Computed values

[TASK] Fe1 Mn3 Pd4 [P4/mmm, No. 123] (remark: not the ground state): total spin moment = 17.50 μB/formula unit